Sc2NS (R-3m)
functional: SevenNet-l3i5 (machine-learned potential)
unit cell volume (hexagonal axes, 12 atoms): 172.1 Å³

Sr2PtH4 (I4/mmm)
functional: HSE
unit cell volume (Z = 2): 207.2 Å³

CaHf5Pd (Pmma)
functional: r²SCAN
unit cell volume: 620.8 Å³
number of formula units Z: 4

KInTe (Pnma)
functional: r²SCAN
unit cell volume: 467.0 Å³
number of formula units Z: 4
volume per atom: 38.92 Å³